DFT results

crystal	space group	system	method	remark	result
GeSi3	I-42d	-	an independent-particle absorption spectrum (r2SCAN, shifted to G0W0's gap)	by direct transitions alone, 1.50 eV above the indirect gap	optical absorption edge taken at α = 1 μm⁻¹ 2.75 eV
tetragonal MoTa6	#139	-	r2SCAN	-	minimum tantalum–molybdenum bond distance d_min 2.79 Å; dNN(Ta–Ta) 2.85 Å
cubic perovskite BaMoO3	Pm-3m	-3% uniaxial strain along [111]	r2SCAN	-	density of states N(E) averaged over approximately EF ± 0.2 eV 0.376 states/eV per atom; energy relative to the unstrained structure 9.290 meV atom⁻¹; tension-positive uniaxial stress -7.594 GPa
tetragonal Hf2Y2O5Se2	#139	-	HSE06	-	calculated bandgap 3.0 eV